At the HSE06 level, S on O's site next to a vacancy of O in alpha-quartz SiO2 (space group P3221) (remark: S_O–v_O(-2) has rearranged away from the named sites; the host may rearrange around S_O–v_O(-2); shallow levels aren't counted) shows a lowest stable net charge of -2 e.